Simulation summary

r2SCAN+U run on trigonal NiPt₂O₆ (P3̄1m), at 300 K finished: median speed (heat carriers along the worst direction) = 1.5 km/s, median lifetime (heat carriers along the worst direction) = 22 ps
r2SCAN+U run on triclinic AgCr(PO₄)₂ (P1̄), at 600 K finished: median speed (heat carriers along the worst direction) = 1.6 km/s, median lifetime (heat carriers along the worst direction) = 2.8 ps